AmO6PdSr2 (space group P2_1/c) was studied in DFT (r2SCAN), where its magnitude of the Am spin magnetic moment with spin-orbit coupling equals 4.23 μB and its net spin moment with SOC equals 4.83 μB per formula unit.
Within DFT (r2SCAN), Co6Hf5Zn (space group Immm) is found to have a magnitude of the Hf spin magnetic moment with spin-orbit coupling of 0.20 μB, a magnitude of the Co spin magnetic moment with spin-orbit coupling of 1.18 μB and a net spin moment with SOC of 4.20 μB per formula unit.